Simulation summary

r2SCAN+rVV10 gives tetragonal Hf3Se2 [I4/mmm] an energy per unit area required to peel a layer from the bulk of 31.57 meV/Å^2.
r2SCAN+rVV10 gives monoclinic CrPSe2S2 [C2/m] an energy per unit area required to peel a layer from the bulk of 16.9 meV/Å^2, an exfoliation energy of 57 meV atom⁻¹, a monolayer E_vac − E_VBM of 5.64 eV and an electron affinity (EA) of a single layer of 4.67 eV.
r2SCAN+rVV10 gives monoclinic SnRhTe4 [C2/m] an energy per unit area required to peel a layer from the bulk of 26.9 meV/Å^2, an exfoliation energy of 126 meV atom⁻¹, an exfoliation energy from a more stable stacking of 29.8 meV/Å^2, a Fermi-level DOS of the isolated layer of 0.29 per eV per atom and a work function W of the 2D sheet of 5.24 eV.
r2SCAN+rVV10 gives triclinic NaC3H2O3N3·H2O [P-1] an energy per unit area required to peel a layer from the bulk of 52.8 meV/Å^2, an exfoliation energy of 56 meV atom⁻¹, a rigid-layer exfoliation energy of 67.8 meV/Å^2 and a monolayer E_vac − E_VBM of 7.24 eV.
r2SCAN+rVV10 predicts that monoclinic CoS [C2/m] has an energy per unit area required to peel a layer from the bulk of 23.0 meV/Å^2, an exfoliation energy of 65 meV atom⁻¹, a Fermi-level DOS of the isolated layer of 0.43 per eV per atom, a work function W of the 2D sheet of 4.94 eV and a monolayer thickness between outermost atomic centers of 2.90 Å.
r2SCAN+rVV10 gives monoclinic C8H4CaO4 [P2_1/c] an energy per unit area required to peel a layer from the bulk of 9.4 meV/Å^2, an exfoliation energy of 9 meV atom⁻¹, a monolayer E_vac − E_VBM of 5.73 eV and an electron affinity (EA) of a single layer of 1.44 eV.
r2SCAN+rVV10 gives NbNiSe2 [P21/c] an energy per unit area required to peel a layer from the bulk of 24.0 meV/Å^2, an exfoliation energy of 70 meV atom⁻¹, a work function W of the 2D sheet of 4.87 eV, a monolayer thickness between outermost atomic centers of 4.20 Å and a center-to-center distance between adjacent layers in the bulk of 6.64 Å.
r2SCAN+rVV10 predicts that orthorhombic C8H4CuN2O4 [Pnma] has an energy per unit area required to peel a layer from the bulk of 38.7 meV/Å^2, an exfoliation energy of 50 meV atom⁻¹, a monolayer E_vac − E_VBM of 6.28 eV and an electron affinity (EA) of a single layer of 5.73 eV.